Ba2Hf3S8 (space group C2/m) | r2SCAN+rVV10 | Cv (T = 50 K): 96 J/(mol K) | Cv (T = 100 K): 188 J/(mol K) | Cv (T = 200 K): 273 J/(mol K) | Cv (T = 298 K): 299 J/(mol K) | Cv (T = 600 K): 317 J/(mol K) | Cv (T = 1000 K): 322 J/(mol K)
MnFe₂Rh₃ (space group #123) | r2SCAN | hull distance: 0.0 meV/atom | atomization energy per atom: 5.14 eV per atom | density of states at the Fermi level: 0.22 per eV per atom | Sommerfeld constant without mass enhancement: 3.18 mJ/(mol K²) | mass per unit volume: 9.58 g/cm³
In₈GaBi₂ (space group #71) | r2SCAN | atomization energy per atom: 2.39 eV per atom | density of states at the Fermi level: 0.42 per eV per atom | Sommerfeld constant without mass enhancement: 11.0 mJ/(mol K²) | mass per unit volume: 7.68 g/cm³ | ΔEf with SOC: 0.035 eV per atom
Mo₂SnN (space group #194) | PBEsol+DMFT | Sommerfeld coefficient γ: 9.280 mJ/(mol K²)